Calculated properties

Pb9O4Br10 in #85, (100) facet, top layer Br, then Br and Pb and, on the other side, top layer Pb, then 2 Br
functional: r2SCAN+rVV10
average surface formation energy: 0.37 J/m²
mean surface stress (fxx + fyy)/2 (tension positive): 0.1 N/m

Pd2Cu3 in #12, neutral O(i), 30-atom cell, Cu-rich
functional: DFT-PBEsol
E_f: 0.44 eV

Co20Ga3B6 in Fm-3m
functional: DFT-r2SCAN
formation enthalpy: -0.12 eV/atom

RbTi2Br8 in #2
functional: r2SCAN+U+rVV10
average net Bader charge per Rb atom: 0.88 e
average net Bader charge per Ti atom: 1.83 e
average net Bader charge per Br atom: -0.57 e

LaInGeS4 in P21, Al on Ge's site
functional: r2SCAN+rVV10 with HSE06 band edges
ε(0/−) − Ev: 0.61 eV
Ec − ε(0/−): 1.56 eV

monoclinic zirconia, O(i)-Ti(Zr) pair
functional: PBE0
remark: the host may rearrange around Ti_Zr–O_i(-3)
ε(2−/3−) − Ev: 4.38 eV

MgHfZr2N4 in #131
functional: DFT-r2SCAN
ρ_calc: 7.93 g/cm³
energy relative to the most stable decomposition products: 1 meV/atom
cohesive energy Ec: 6.64 eV/atom
DOS at the Fermi level: 0.16 per eV per atom

cubic perovskite MgCoH3
functional: DFT-r2SCAN
me*: 1.50 mₑ

Sr9Bi3N2 in P-3m1
functional: r2SCAN+rVV10
electron count per formula unit in the interstitial region: 0.81

Sr2MnN3 in P-1
functional: DFT-r2SCAN
volume scaling exponent of the magnetic moment: 0.96
modulus of hydrostatic compression: 92.4 GPa

AuPO2 in Pm
functional: HSE06+D3
cell parameter a: 4.369 Å
unit-cell edge length b: 2.741 Å
c: 5.263 Å
ρ_calc: 6.963 g/cm³
average nearest-neighbor distance ⟨dNN⟩: 1.688 Å
∠(a, c) of the conventional cell: 100.5 deg

junction between PbTi0.5Zr0.5O3 and Ba0.5Sr0.5Zr0.75Sn0.25O3 on a (001) Ba0.5Sr0.5Zr0.75Sn0.25O3 substrate
functional: a dielectric-dependent hybrid+SOC
hole barrier from PbTi0.5Zr0.5O3 into Ba0.5Sr0.5Zr0.75Sn0.25O3: 1.358 eV
calculated band gap Eg of PbTi0.5Zr0.5O3: 3.084 eV
calculated band gap Eg of Ba0.5Sr0.5Zr0.75Sn0.25O3: 5.932 eV